{"formula": "CdSb2(1 1 0) surface", "sg": "I4_122", "case": "half a plane of Cd termination above 2 Sb", "xc": "r²SCAN+rVV10", "isotropic part of the surface stress tensor (positive for tension) [N/m]": -0.4}